Computed values

Ru2SeS3 (space group P21), holes by r²SCAN with spin–orbit coupling (remark: The undoped crystal's own electrons and holes change the coefficient by 10 μV/K or more up to 10¹⁸ per cm³ at 600 K and up to 10²⁰ at 900 K, and the second set's often at heavier doping and lower temperature too. Those values, of which some even have their sign reversed, hang on the gap, and on giving electrons and holes the same relaxation time. r2SCAN usually makes a gap too narrow. HSE06 gives these bands a gap of 1.45 eV) -> Seebeck coefficient at 900 K (doping 1e+18 per cm³) -278 μV/K, Seebeck coefficient at 900 K (doping 1e+19 per cm³) 68 μV/K, Seebeck coefficient at 900 K (doping 1e+20 per cm³) 475 μV/K, Seebeck coefficient at 900 K (doping 1e+21 per cm³) 294 μV/K
AgCr2Te4 (space group Fd-3m) by r²SCAN+rVV10 -> mean phonon frequency (Ag) 100 cm-1, mean phonon frequency (Cr) 199 cm-1, mean phonon frequency (Te) 111 cm-1
Y10CuAu (space group I4/mmm), lattice parameters set to La10CuAu values by DFT (PBEsol) (remark: without LO-TO splitting) -> highest zone-center phonon 142 cm-1
K2LiAgTeSe (space group P4/nmm), (100) face by DFT (r2SCAN) -> surface energy 0.35 J/m2
MnTiF6 (space group Fm-3m), (110) face, terminated by 2 F, with MnTiF2 beneath by r²SCAN+U -> outer atoms move out from slab middle (F) -0.02 Å
SrZrN2 (space group P4/nmm), (201) face by r²SCAN+rVV10 -> surface energy 1.34 J/m2
Mg3V2O8 (space group R-3m) by PET-OMAD-S (machine-learned potential) -> volume 11.1 Å³/atom
C2ClNO (space group P-1), at 0.5 GPa by GLLB-SC -> computed band gap 5.80 eV
K2SiSeS2 (space group C2/m) by r²SCAN+rVV10 -> energy above hull 0.0 meV/atom, cohesive energy 3.84 eV/atom, density 2.50 g/cm³
ZrTaCo (space group Fddd) by DFT (r2SCAN) -> absorption of a small sphere in water (400 to 700 nm) 13 μm²/μm³, absorption of a small sphere in water (700 to 1350 nm) 3.4 μm²/μm³
Sr4Hf3ZrO12 (space group P-1), free holes by r²SCAN with spin–orbit coupling -> Seebeck coefficient at 300 K (doping 1e+18 per cm³) 795 μV/K, Seebeck coefficient at 300 K (doping 1e+19 per cm³) 597 μV/K, Seebeck coefficient at 300 K (doping 1e+20 per cm³) 400 μV/K, Seebeck coefficient at 300 K (doping 1e+21 per cm³) 209 μV/K
1:2 ordered perovskite Ba3MgTa2O9, H interstitial defect (H_i) by r²SCAN with HSE06 band edges -> transition level above valence band (+1/-1) 4.18 eV, transition level below conduction band (+1/-1) 0.67 eV
Y6IrS4 (space group Cmcm) by DFT (r2SCAN) -> states at Fermi level with spin-orbit coupling 0.41 per eV per atom, cohesive energy with spin-orbit coupling 5.73 eV/atom
ScAlCr2S6 (space group R3) by DFT (r2SCAN) -> other spins edge below the valence band top 0.16 eV, other spins edge above the conduction band bottom 0.53 eV
SrSeO4 (space group P21/c) by HSE06+D3 -> computed least direct gap 6.20 eV, density 4.49 g/cm³, energy above competing phases -135 meV/atom [measured: density = 4.25 g/cm³]
Cd2SSe (space group P3m1) by DFT (r2SCAN) -> hole mass (harmonic mean over directions) 0.343 m_e
Sr2ZnAsP (space group Cmc21), mobile electrons by r²SCAN with spin–orbit coupling -> Seebeck coefficient at 900 K (doping 1e+18 per cm³) -565 μV/K, Seebeck coefficient at 900 K (doping 1e+19 per cm³) -373 μV/K, Seebeck coefficient at 900 K (doping 1e+20 per cm³) -199 μV/K, Seebeck coefficient at 900 K (doping 1e+21 per cm³) -85 μV/K
Na2C2O4 (space group P21/c) by diffusion Monte Carlo on cohesion (with LDA's fixed nodes, against r²SCAN+rVV10) -> correction by diffusion Monte Carlo to the cohesive energy -0.15 eV per atom
P21/m TiS3(10-1) on F-43m ZnS(110) by r²SCAN+rVV10 with HSE06 band edges -> valence offset (film less substrate) 1.18 eV, conduction offset (film less substrate) -1.14 eV
K2GeS6O21 (space group P-3) by DFT (r2SCAN) -> mean Bader basin volume (K) 20.5 Å³, mean Bader basin volume (Ge) 5.9 Å³, mean Bader basin volume (S) 3.9 Å³, mean Bader basin volume (O) 16.8 Å³
Cd6Se5Te (space group Pm), As atom occupying a Se lattice site (AsSe) (site 3 of 5), site fraction 1/10 by DFT (r2SCAN) -> lattice constant a 7.500 Å, lattice constant b 4.392 Å, lattice constant c 10.85 Å, mean distance from the doped site to its 4 nearest neighbours 2.605 Å, change in volume per atom -0.370 %
Ti2PtLiIn2 (space group P-6m2) by DFT-LDA -> formation energy -0.38 eV/atom
LaPd6P4 (space group P-6m2) by DFT (r2SCAN) -> wavelength (dip in reflectance) 480 nm, reflectance (dip in reflectance) 36 %
P4ON6 (space group Pnnm), Cl atom occupying an O lattice site (ClO) by hybrid DFT (HSE06) -> transition level above valence band (+1/0) 2.77 eV, transition level below conduction band (+1/0) 3.24 eV, transition level above valence band (0/-1) 2.81 eV, transition level below conduction band (0/-1) 3.21 eV
Nd2Cu2Cd (space group Immm) by PET-OMat-S (machine-learned potential) (remark: without LO-TO splitting) -> highest zone-center phonon 173 cm-1
KLi2AsBr6 (space group R-3) by r²SCAN+rVV10 -> quadrupole coupling size (Li) 0.0092 MHz, highest NQR line (Li) 0.0046 MHz, field gradient Vzz (As) -0.20 ×10²¹ V/m², field gradient's asymmetry (As) 0.00, quadrupole coupling size (As) 1.52 MHz, highest NQR line (As) 0.760 MHz
hexagonal Y2O3 (space group P-3m1), missing O atom (VO), 1a (0, 0, 0) by r²SCAN with HSE06 band edges (remark: further charges may be stable) -> zero phonon line (hole capture at charge 0) 3.77 eV, relaxation energy (hole capture at charge 0) 0.74 eV, mean phonon energy (hole capture at charge 0) 53 meV, lower bound on the Huang Rhys factor (hole capture at charge 0) 13.9, classical barrier to nonradiative capture (hole capture at charge 0) 3.11 eV, emission peak if radiative (hole capture at charge 0) 3.03 eV
Pd5Sb (space group Cmmm) by DFT (r2SCAN) -> field gradient Vzz (Sb) -3.90 ×10²¹ V/m², field gradient's asymmetry (Sb) 0.91, quadrupole coupling size (Sb) 51.2 MHz, highest NQR line (Sb) 13.8 MHz
Ge2W9O27 (space group Cm) by hybrid DFT (HSE06) -> computed band gap 0.00 eV
Fr2K3H5 (space group C2/m) by r²SCAN+rVV10 -> formation energy -0.26 eV/atom
Y3Co2Ni (space group P4/mmm) by DFT (r2SCAN) -> states at the Fermi level 0.42 per eV per atom
Cs3MgBr6 (space group Cmc21) by r²SCAN+rVV10 -> field gradient Vzz (Mg) 0.91 ×10²¹ V/m², field gradient's asymmetry (Mg) 0.09, quadrupole coupling size (Mg) 4.38 MHz, highest NQR line (Mg) 1.31 MHz